CaSc2Pt3 [#123] / PET-MAD-S 1.6 (machine-learned potential) / volume of the conventional unit cell (6 atoms): 113.3 Å³
SrH2S2 [P-3m1] / r2SCAN+rVV10 / volume of the conventional unit cell (5 atoms): 108.0 Å³
CrFeO3 [#161] / vdW-DF-cx / volume of the conventional unit cell (hexagonal axes): 286.6 Å³ / number of formula units Z: 6
Zr3MnFe8 [#160] / r2SCAN / volume of the conventional unit cell (hexagonal axes, 36 atoms): 516.6 Å³
rock-salt ScS [Fm-3m] / PBE / volume of the conventional unit cell (Z = 4): 142.4 Å³
Cs2KCrF6 [#225] / PBEsol / volume of the conventional unit cell (40 atoms): 714.2 Å³
Pb2Sn2MgSe5 [#160] / PET-OMat-S (machine-learned potential) / volume of the conventional unit cell (hexagonal axes, Z = 3): 819.1 Å³
MnS [Cmc21] / PBEsol / volume of the conventional unit cell (Z = 4): 155.0 Å³